formula, symmetry, functional, remark, result
Mo1 Sn1 V4, P4/mmm, r²SCAN, -, theoretical band-gap energy 0.0 eV
amorphous 39TiO2–37HfO2–24ZrO2 (mol%), -, r²SCAN+rVV10, a learned potential made the glass; this method failed its lab check; its conductivities tend to be low, κAF at room temperature 0.911 W/(m K); Dth at room temperature 0.357 mm²/s